Simulation summary

Si2ON2 (Cmc2_1), Ru dopant on a Si site (Ru_Si)
functional: r2SCAN with HSE06 band edges
number of unpaired electrons in the +1 charge state: 1
number of unpaired electrons in the 0 charge state: 0.00
number of unpaired electrons in the -1 charge state: 1
number of unpaired electrons in the -3 charge state: 1
number of unpaired electrons in the -4 charge state: 2

Ba2AuIn3Sn4 (P-4m2)
functional: r2SCAN
DOS at the Fermi level: 0.32 per eV per atom